r2SCAN+U with independent particles and r2SCAN+U's gap, at 589 nm gives barium copper vanadium oxide (BaCuV2O7) in Pnma, #62 a birefringence at 589 nm (if below the direct band gap) of 0.130 and a n at 589 nm (for ħω < direct E_g) of 2.29.